amorphous Lu48Zr45Ta7 oxide / r²SCAN+rVV10 (remark: a learned potential made the glass) / phonon entropy S_ph (T = 300 K) 2.56 k_B per atom / zero-point vibrational energy (ZPVE) 63.6 meV per atom